Calculations on ordered Cd0.75Hg0.25SbAs0.5P0.5 (space group Cm) with HSE yield a density of states within about 0.4 eV of the Fermi level of 0.339 states/eV per atom and an energy of mixing from Cd3HgSb4As4 and Cd3HgSb4P4 in the R3m structure of 3.694 meV/atom.
Calculations on ScBaAs (space group P4/nmm) with GGA-PBEsol yield a density of states within about 0.4 eV of the Fermi level of 1.083 states/eV per atom.
Calculations on a neutral La vacancy (V(La)) (next to 3 Ag and 10 Mg) in AgPtLa2Mg4 (space group Amm2) (cell size N_atoms = 32) with EV93 yield a density of states within about 0.4 eV of the Fermi level of 0.601 states/eV per atom.
Calculations on a Li dopant on a Cu site (Li(Cu)) (site 2 of 2) in Cu3Pt (space group I4/mmm) (site fraction 1/24) with GGA-PBEsol yield a density of states within about 0.4 eV of the Fermi level of 0.381 states/eV per atom.
Calculations on Pt3Hf2Mg2 (space group R-3m) with GGA-PBEsol yield a density of states within about 0.4 eV of the Fermi level of 0.461 states/eV per atom.
Calculations on Ga2RuNiZr8 (space group P422) with HSE yield a density of states within about 0.4 eV of the Fermi level of 0.954 states/eV per atom.
With GGA-PBEsol, we obtain for MoWRu6Ge8 (space group R3) a density of states within about 0.4 eV of the Fermi level of 0.606 states/eV per atom and an energy of mixing from WRu3Ge4 and MoRu3Ge4 in the R3 structure of -2.087 meV/atom.
Calculations on SnInAu5Co (space group Pm) with r²SCAN yield a density of states within about 0.4 eV of the Fermi level of 0.342 states/eV per atom, a spin polarisation near the Fermi level of -14.28 % and a largest spin moment on one atom of 1.954 μB.
Calculations on Y2ZnAl (space group Amm2) with GGA-PBEsol yield a density of states within about 0.4 eV of the Fermi level of 1.012 states/eV per atom.
With r²SCAN, we obtain for an In dopant on a Zn site (In(Zn)) in ZnCu2Au (space group Pmm2) (site fraction 1/8) a density of states within about 0.4 eV of the Fermi level of 0.281 states/eV per atom.
With HSE, we obtain for VNbMo2O10 (space group P4mm) a density of states within about 0.4 eV of the Fermi level of 0.117 states/eV per atom and a largest spin moment on one atom of 0.725 μB.
Calculations on Ga2PtRh3 (space group P2/m) with r2SCAN+rVV10 yield a density of states within about 0.4 eV of the Fermi level of 0.662 states/eV per atom.